Calculations on monoclinic AlGe₅Mo₃ in C2 with DFT-r2SCAN yield a formation energy of -0.2 eV per atom.
With DFT-r2SCAN, we obtain for hexagonal ordered Hf₀.₅Zr₀.₅Cu₂Al in P-6m2 an average Bader charge of Hf of 1.59 e, an average Bader charge of Zr of 1.55 e, an average Bader charge of Cu of -1.40 e and an average Bader charge of Al of 1.23 e.